Calculated properties

Within PBEsol+DMFT, TaNbS₄ in R3m, No. 160 (1 + 1 superlattice) is found to have a Sommerfeld constant of 8.688 mJ/(mol K²).
FeAl5Cd in Ama2 was studied in PBEsol+DMFT, where its Sommerfeld constant equals 5.628 mJ/(mol K²).
TiPdCuIn in F-43m was studied in PBEsol+DMFT, where its Sommerfeld constant equals 5.640 mJ/(mol K²).
RuInSn in P4/mbm, No. 127 was studied in PBEsol+DMFT, where its Sommerfeld constant equals 3.870 mJ/(mol K²).
Within PBEsol+DMFT, V₅Mn₆Ge in Cmmm, No. 65 is found to have a Sommerfeld constant of 42.11 mJ/(mol K²).
CoNi₅Al in I4mm, No. 107 was studied in PBEsol+DMFT, where its Sommerfeld constant equals 105.56 mJ/(mol K²).
Within PBEsol+DMFT, TaRuAu in I4mm, No. 107 is found to have a Sommerfeld constant of 1.290 mJ/(mol K²).
Within PBEsol+DMFT, MoWIr₄Si₂ in P4/mmm, No. 123 is found to have a Sommerfeld constant of 5.840 mJ/(mol K²).
Within PBEsol+DMFT, MgZrNi₂ in P4/mmm, No. 123 is found to have a Sommerfeld constant of 8.916 mJ/(mol K²).
Within PBEsol+DMFT, Ir₃RhCu in Cm, No. 8 is found to have a Sommerfeld constant of 11.915 mJ/(mol K²).
MgPt4Ni2Pd2 in Imm2 was studied in PBEsol+DMFT, where its Sommerfeld constant equals 39.627 mJ/(mol K²).
Within PBEsol+DMFT, the VPdS₂ (11-20) surface in P-6m2, No. 187 (7.7 Å film) is found to have a Sommerfeld constant of 9.956 mJ/(mol K²).
Mn₃B₄ in Immm, No. 71 was studied in PBEsol+DMFT, where its Sommerfeld constant equals 63.406 mJ/(mol K²).
Ni₂N in P4₂/mnm, No. 136 was studied in PBEsol+DMFT, where its Sommerfeld constant equals 12.126 mJ/(mol K²).
Within PBEsol+DMFT, CrRhNi₂ in I-4m2, No. 119 is found to have a Sommerfeld constant of 26.656 mJ/(mol K²).
Within PBEsol+DMFT, B20 CoGe (-3.6% biaxial strain in the (001) plane, other dimensions held) is found to have a Sommerfeld constant of 1.356 mJ/(mol K²).
Within PBEsol+DMFT, Sc₃CoAl₃Sn₂ in P-62m, No. 189 is found to have a Sommerfeld constant of 7.722 mJ/(mol K²).
Within PBEsol+DMFT, RuIrO₄ in Cmmm, No. 65 (+3% uniaxial strain along [010], other dimensions held) is found to have a Sommerfeld constant of 12.936 mJ/(mol K²).
Within PBEsol+DMFT, PtTiMoS₆ in P3m1, No. 156 is found to have a Sommerfeld constant of 3.519 mJ/(mol K²).
MnB₄ in Pnnm, No. 58 (+2.25% uniaxial strain along [100]) was studied in PBEsol+DMFT, where its Sommerfeld constant equals 8.270 mJ/(mol K²).
Co₂Pt₄AuPd in P4mm, No. 99 was studied in PBEsol+DMFT, where its Sommerfeld constant equals 109.76 mJ/(mol K²).
Within PBEsol+DMFT, RbMoTeO6 in P312 is found to have a Sommerfeld constant of 8.208 mJ/(mol K²).
the Co₂Pt₄Ni₃ (100) surface in C2/m, No. 12 (12.2 Å film) was studied in PBEsol+DMFT, where its Sommerfeld constant equals 196.56 mJ/(mol K²).
When unstrained MnB (Pnma) is measured, the Sommerfeld coefficient is 5.48 mJ/(mol K²). CrB-type MnB (+1.6% biaxial strain in the (010) plane, other dimensions held) was studied in PBEsol+DMFT, where its Sommerfeld constant equals 22.54 mJ/(mol K²).